DFT results

optB88-vdW predicts that NiAgB2F8 (#164) (on the lattice of PdAgB2F8) has a computed energy gap of 0.00 eV.
HISS gives Ca2NiN2 (#12) (+1% uniaxial strain along [010], other dimensions held) (remark: doubtful) a computed energy gap of 0.90 eV.
r²SCAN gives MgCdZn2O4 (#25) a computed energy gap of 1.21 eV.
HSE predicts that Rb2CaSnO4 (#82) has a computed energy gap of 4.32 eV.
HSE predicts that the (11-20) TiTa6Nb2 surface (#164) (4.6 Å film) has a computed energy gap of 0.00 eV.
HSE gives K6PdF12 (#148) a computed energy gap of 0.00 eV.
HSE predicts that Mg2Ge3O8 (P63mc) has a computed energy gap of 4.79 eV.
HISS predicts that the (001) PtCu6 surface (#139) (11.4 Å film) has a computed energy gap of 0.00 eV.
HSE gives Sc2ZrCo3 (P4/mmm) a computed energy gap of 0.00 eV.
r²SCAN predicts that ScPdZn (Cmcm) has a computed energy gap of 0.00 eV.
r²SCAN gives SrCu2GeS4 (P3221) (+1.5% uniaxial strain along [11-20]) a computed energy gap of 1.50 eV. In the lab, unstrained SrCu2GeS4 (trigonal) shows a band gap of 2.8 eV.
HSE gives Cu3NiBr8 (C2/m) a computed energy gap of 1.76 eV.
r²SCAN gives CeAuAsO (P4/nmm) a computed energy gap of 0.00 eV.
r²SCAN predicts that BaSrPb2Se4 (P2/m) has a computed energy gap of 1.86 eV.
evGW@r2SCAN gives RbNa2SbSeS3 (#8) (on the lattice of CsNa2SbSeS3) a computed energy gap of 4.73 eV.
r²SCAN gives Nb20Ga4As8O (#8) (no spin) a computed energy gap of 0.00 eV.